Crystal & Space group & Functional & Result \\
\hline
Ba1 Hf1 S3 & R-3, #148 & r2SCAN+rVV10 shifted to the HSE06 gap & n$_∞$ 2.40; ε$_∞$ 5.76; refractive index at 589 nm 2.54; birefringence in the long-wavelength limit 0.020; optical anisotropy Δn (589 nm) 0.028; Abbe number V$_d$ 12 \\
C$_{22}$H$_{30}$O$_4$S$_2$Si$_2$ & P-1, #2 & r2SCAN+rVV10 shifted to the HSE06 gap & n$_∞$ 1.81; ε$_∞$ 3.28; refractive index at 589 nm 1.93; birefringence in the long-wavelength limit 0.536; optical anisotropy Δn (589 nm) 0.762; direct optical absorption onset E$_{onset}$ at 1 μm⁻¹ 3.25 eV \\